| Crystal | Functional | TN [K] | Mean-field ordering temperature [K] | Asymptotic Curie temperature [K] | Energy span of the magnon dispersion [meV] | Highest magnon speed [km/s] | Minimum magnon velocity v_min [km/s] | observed |
|---|---|---|---|---|---|---|---|---|
| clinopyroxene MnGeO3 | r²SCAN+U | 34 | 60 | -72 | 7.6 | 2.1 | 0.29 | MnGeO3 (ilmenite, R-3): Curie-Weiss temperature -245 K (fit above 300 K, magnetic susceptibility); MnGeO3 (orthopyroxene (enstatite type), Pbca): Néel temperature 10.9 K (magnetoelectric effect) |